Computed values

BaCaTi2N4 [P4mm] by r2SCAN → hole–LO-phonon Fröhlich coupling α_h 2.35, hole polaron binding energy 120 meV, polaron-renormalized hole effective mass 1.8 m_e, average LO phonon energy 50 meV
Li2Ti6O13 [C2/m] by r2SCAN → hole–LO-phonon Fröhlich coupling α_h 7.90, average LO phonon energy 88 meV
ordered ZnSiAs1.5P0.5 [No. 5] by r2SCAN → hole–LO-phonon Fröhlich coupling α_h 0.133, hole polaron binding energy 5.3 meV, average LO phonon energy 40 meV
ordered Ba0.2Ca0.8Se [No. 12] by r²SCAN+rVV10 and r²SCAN → hole–LO-phonon Fröhlich coupling α_h 1.94, hole polaron binding energy 58 meV, polaron-renormalized hole effective mass 1.0 m_e, average LO phonon energy 29 meV
SrBiCuOSe2 [No. 11] by r2SCAN → hole–LO-phonon Fröhlich coupling α_h 2.71, hole polaron binding energy 68 meV